First-principles data

When Na4Ni5O10 in P-1, no. 2 is calculated with r2SCAN+DMFT at 600 K, paramagnetic, the largest equal-time local moment along one axis in DMFT is 1.86 μB and the maximum persistent local magnetic moment along one axis in the paramagnetic state (DMFT) is 1.81 μB.
We ran r2SCAN+DMFT at 600 K, paramagnetic on BiNi2ScO6 in R3 and found that its largest equal-time local moment along one axis in DMFT is 1.89 μB, its maximum persistent local magnetic moment along one axis in the paramagnetic state (DMFT) is 1.85 μB and its charge gap of the paramagnetic DMFT solution is 1.2 eV.